r2SCAN+D3(BJ) predicts that O6SbScSr2 (Fm-3m, #225) has a static dielectric constant of 30.4. As measured, O6SbScSr2 (tetragonal) has a static permittivity of 12.5 (at 1 MHz).
PBEsol gives Al2CuPS2 (I-4m2, #119) (remark: doubtful) a static dielectric constant of 9.6.
r2SCAN gives Ba3Al4O9 (P-1) a static dielectric constant of 9.2.
r2SCAN and r2SCAN+rVV10 gives ZnAl2Te4 (I-4) a static dielectric constant of 9.7.
r2SCAN gives FMoO4Tm (P21/c, #14) a static dielectric constant of 10.0.
r2SCAN predicts that N2OTi2 (P1, #1) has a static dielectric constant of 50.0.
r2SCAN gives O7Si2Tl6 (P-3, #147) a static dielectric constant of 11.9.
r2SCAN gives AlMgNO (Pca21, #29) a static dielectric constant of 7.1.
r2SCAN gives InLiO4Si olivine a static dielectric constant of 9.2.
PBEsol gives Cs4Pd2Te3Se (C2/m) (Cm order with 0% unlike pairs) a static dielectric constant of 11.4.
PBEsol gives Li2Ta2SeS3 (P3m1) (-1.5% uniaxial strain along [1-100]) a static dielectric constant of 14.7.
r2SCAN+rVV10 and HSE06 predicts that CrPSSe3 (C2/m, #12) has a static dielectric constant of 9.4.